formula	space group	theory	remark	result
NaBa2TlPo4	I-42m	r2SCAN+rVV10	-	unit cell volume 590.6 Å³; number of atoms in the cell 16
BaPdH2	P4/mmm	PBEsol	-	unit cell volume (8 atoms) 120.9 Å³
Co₂NpGe₂	I4/mmm, #139	PBEsol	doubtful	cell volume V 152.0 Å³; number of atoms in the cell 10
AuAgBaTe₂	Cmme, #67	HSE06	-	volume of the conventional unit cell 612.0 Å³; number of atoms in the cell 20; volume per atom 30.60 Å³
WTaGe	Ima2, #46	r2SCAN	-	unit-cell volume (12 atoms) 191.9 Å³; volume per atom 15.99 Å³
Sn₂SiGe₇	Cm, #8	MACE-MPA-0 (machine-learned potential)	-	volume of the unit cell 501.4 Å³; number of formula units Z 2; volume per atom 25.07 Å³
Bi₃Ca₂Ba	Cmcm, #63	rev-vdW-DF2	-	unit cell volume (24 atoms) 901.4 Å³
YHS	P6̄m2, #187	r2SCAN+D4	-	conventional cell volume 45.06 Å³; number of atoms in the cell 3
AlW	P4/mmm, #123	EAM (force field)	doubtful: it relaxed to a cell whose proportions differ from the given one's by over 8%	volume of the conventional unit cell 34.78 Å³; number of formula units Z 1; volume per atom 17.39 Å³
Ti₂Te₃	R3̄, #148	r2SCAN	-	unit-cell volume (hexagonal axes, Z = 6) 760.5 Å³
Ir₈Sr₃NaKSi₈	P4/nmm, #129	r2SCAN+rVV10	-	volume of the conventional unit cell (42 atoms) 785.0 Å³
Cu₁₃Ge₂	P1̄, #2	PBEsol	-	conventional cell volume (Z = 1) 177.3 Å³
GeSiO₄	C222₁, #20	SevenNet-0+D3(BJ) (machine-learned potential)	-	unit cell volume 338.8 Å³; number of atoms in the cell 24; volume per atom 14.12 Å³
AlRh₅CoMo	Pmmm, #47	r2SCAN	-	cell volume V 107.1 Å³; number of atoms in the cell 8; volume per atom 13.39 Å³
ZnCuNi₂	I4/mmm, #139	r2SCAN+rVV10	-	unit cell volume (Z = 4) 177.1 Å³
PbSnSi	Cm, #8	PBE	-	cell volume V 388.4 Å³; number of atoms in the cell 12